First-principles data

Task: estimate the DFT-r2SCAN result for YMgPd4Ga2 (#166).
Answer: states at the Fermi level per eV per atom of its element (Y 4d) 0.59, states at the Fermi level per eV per atom of its element (Pd 4d) 0.21, states at the Fermi level per eV per atom of its element (Ga 4s) 0.067 and states at the Fermi level per eV per atom of its element (Ga 4p) 0.47

Task: estimate the r²SCAN+rVV10 result for NiV2S6 (#12).
Answer: states at the Fermi level per eV per atom of its element (Ni 3d) 0.25, states at the Fermi level per eV per atom of its element (V 3d) 0.41 and states at the Fermi level per eV per atom of its element (S 3p) 0.087

Task: estimate the DFT-r2SCAN result for Sc2Mo3Si4 (#14).
Answer: states at the Fermi level per eV per atom of its element (Sc 3d) 0.23, states at the Fermi level per eV per atom of its element (Mo 4d) 0.62 and states at the Fermi level per eV per atom of its element (Si 3p) 0.063

Task: estimate the DFT-r2SCAN result for BaCu6Al12 (#166).
Answer: states at the Fermi level per eV per atom of its element (Ba 5d) 0.30, states at the Fermi level per eV per atom of its element (Cu 3d) 0.067 and states at the Fermi level per eV per atom of its element (Al 3p) 0.23